crystal	space group	system	method	result
monoclinic FeSbTe	P21/c	[100] axis strained uniaxially by +0.75%	PBEsol+DMFT	long-time d-shell moment in the paramagnet (maximum over sites) 0.073 Bohr magnetons; maximum short-time (τ = 0) d-shell moment 1.653 Bohr magnetons
Ba2TiSe4	P21/m	holes	HSE06 with spin–orbit coupling	thermopower S with 1e+18 carriers/cm³ at 900 K 720 μV K⁻¹; thermopower S with 1e+19 carriers/cm³ at 900 K 522 μV K⁻¹; thermopower S with 1e+20 carriers/cm³ at 900 K 323 μV K⁻¹; thermopower S with 1e+21 carriers/cm³ at 900 K 125 μV K⁻¹